Simulation summary

Ba₃Fe₂SnO₉ [P4/mmm], zinc atom occupying an iron lattice site, substituted fraction x = 1/4 by r²SCAN+rVV10 (remark: doubtful: it includes the strain energy of another functional's geometry) => substitution energy 1.36 eV
C₉H₁₁N₃O₄ [P2₁] by r²SCAN+rVV10 => distance to the next valence band 0.00 eV